Zr3CrCo8 (R3m) by GGA-PBE → volume of the unit cell (hexagonal axes, Z = 3) 480.6 Å³, volume per atom 13.35 Å³